Computed values

MoSi2-type Hf2Cu in I4/mmm was studied in PBEsol, where its unit cell volume (Z = 2) equals 108.4 Å³.
Within MACE-MPA-0 (machine-learned potential), tetragonal BaCa$_2$Mg in #123 is found to have a unit cell volume of 165.3 Å³ and a number of formula units Z of 1.
Within PBEsol, monoclinic HfScTi$_2$Si$_4$ in #6 is found to have a unit cell volume of 126.6 Å³, a number of atoms in the cell of 8 and a volume per atom of 15.82 Å³.
Within r2SCAN, ThMn3Ga2 in P6/mmm is found to have a unit cell volume of 109.0 Å³, a number of atoms in the cell of 6 and a volume per atom of 18.16 Å³.
orthorhombic Mg$_3$Ir$_4$Sn in #47 was studied in r2SCAN, where its unit cell volume equals 121.8 Å³ and its number of atoms in the cell equals 8.
Within SevenNet-l3i5 (machine-learned potential), monoclinic TiSn$_3$S$_4$Se$_4$ in #12 is found to have a unit cell volume (24 atoms) of 608.9 Å³.
Within PET-MAD-S 1.6 (machine-learned potential), ε-Fe is found to have a unit cell volume of 19.67 Å³ and a number of atoms in the cell of 2.
Within HSE06+D3, beta-acetonitrile (C$_2$H$_3$N) is found to have a unit cell volume of 241.7 Å³ and a number of formula units Z of 4.
orthorhombic LuFeSi in #62 was studied in r2SCAN, where its unit cell volume equals 202.1 Å³ and its number of formula units Z equals 4.
Within r2SCAN, cubic Ag$_2$O is found to have a unit cell volume of 107.4 Å³, a number of atoms in the cell of 6 and a volume per atom of 17.89 Å³.
Within SCAN+rVV10, trigonal MgCd$_3$S$_4$ in #156 is found to have a unit cell volume (8 atoms) of 194.5 Å³ and a volume per atom of 24.32 Å³.
ThCr2Si2-type TlCo$_2$Se$_2$ was studied in r2SCAN+rVV10, where its unit cell volume equals 203.3 Å³ and its number of atoms in the cell equals 10.
Within r2SCAN+SOC, SrPdGa2Si in C2 is found to have a unit cell volume of 193.6 Å³ and a number of atoms in the cell of 10.
Cu2HgSnTe4 in Aem2, No. 39 was studied in r2SCAN, where its unit cell volume (Z = 4) equals 968.4 Å³ and its volume per atom equals 30.26 Å³.
Within PBE, cubic CuAl in #221 is found to have a unit cell volume (2 atoms) of 26.75 Å³.
Within SevenNet-0 (machine-learned potential), orthorhombic PbSiO$_4$ in #20 is found to have a unit cell volume (48 atoms) of 892.8 Å³.
2H-WS$_2$ was studied in rev-vdW-DF2, where its unit cell volume (6 atoms) equals 107.9 Å³.
Within MACE-MPA-0 (machine-learned potential), tetragonal RbV$_2$S$_2$O in #123 is found to have a unit cell volume of 120.6 Å³ and a number of formula units Z of 1.
Within rev-vdW-DF2, GeAs2Se4 in R-3m is found to have a unit cell volume (hexagonal axes) of 479.9 Å³, a number of formula units Z of 3 and a volume per atom of 22.85 Å³.
Within r2SCAN+rVV10, orthorhombic ScCr$_2$As$_2$ in #62 is found to have a unit cell volume (20 atoms) of 357.2 Å³ and a volume per atom of 17.86 Å³.
Within PBEsol, monoclinic CsTl$_2$NbTeSe$_3$ in #8 is found to have a unit cell volume (16 atoms) of 539.6 Å³.
Within PBE, trigonal GaAlN$_2$ in #156 is found to have a unit cell volume of 44.89 Å³, a number of formula units Z of 1 and a volume per atom of 11.22 Å³.
Within HSE06, tetragonal Cs$_3$Mg$_2$Cl$_7$ in #139 is found to have a unit cell volume (24 atoms) of 712.1 Å³ and a volume per atom of 29.67 Å³.
Within PBEsol, monoclinic Mg$_2$TaN$_3$ in #14 is found to have a unit cell volume (Z = 4) of 248.2 Å³.
Within r2SCAN+U+rVV10, monoclinic NiFe$_2$Cl$_6$ in #12 is found to have a unit cell volume (Z = 2) of 379.1 Å³ and a volume per atom of 21.06 Å³.
hexagonal Rb$_6$MnSe$_4$ in #186 was studied in r2SCAN+rVV10, where its unit cell volume equals 791.6 Å³, its number of atoms in the cell equals 22 and its volume per atom equals 35.98 Å³.
Within MACE-MPA-0 (machine-learned potential), TlNO2 in P3121 is found to have a unit cell volume (Z = 3) of 215.7 Å³ and a volume per atom of 17.98 Å³.
Within PBEsol, trigonal ScHf$_3$ZrAlN$_2$ in #156 is found to have a unit cell volume of 132.1 Å³, a number of formula units Z of 1 and a volume per atom of 16.51 Å³.
Within PBE, fluorite PbF$_2$ is found to have a unit cell volume (Z = 4) of 218.5 Å³.
tetragonal Sc$_2$MgPd$_4$Ga in #123 was studied in r2SCAN, where its unit cell volume (8 atoms) equals 131.0 Å³.
tetragonal Tl$_2$NiBr$_4$ in #123 was studied in r2SCAN, where its unit cell volume (7 atoms) equals 239.3 Å³.
Within r2SCAN, rhombohedral NaHF$_2$ in #166 is found to have a unit cell volume (hexagonal axes, 12 atoms) of 139.6 Å³ and a volume per atom of 11.63 Å³.